Calculated properties

Formula  Symmetry  System  Theory  Result
Pb3TiO5  P21  carriers: electrons  DFT-HSE06  smallest HSE06 direct gap between the first and second conduction bands near the band edge (up to 5 eV) 0.11 eV
HfSnS3  Pnma  carriers: electrons  DFT-HSE06  smallest HSE06 direct gap between the first and second conduction bands near the band edge (up to 5 eV) 0.00 eV; limited conduction-band DOS effective mass from HSE06 1.20 m_0